RhBiTe (P2_13) by G₀W₀@r²SCAN, with spin-orbit coupling where it matters, at 300 K => m*_DOS (holes, G0W0) 1.39 m0